LDA run on BP [P6_3/mmc] finished: cell volume = 39.83 Å³, number of formula units Z = 2
r2SCAN run on Ti3Ir2NiGa2Si [Amm2] finished: cell volume (Z = 2) = 257.1 Å³